Simulation summary

Compound	Space group	Theory	Swelling on filling with Li [%]	Mean voltage on filling with Li [V]	Energy above rivals once filled with Li [meV per atom]	Li atoms taken up per formula unit	Mean binding energy of Li in the voids [eV]
Na2Ni3O5	P-1, No. 2	r2SCAN+U	20.1	1.74	54	1	1.74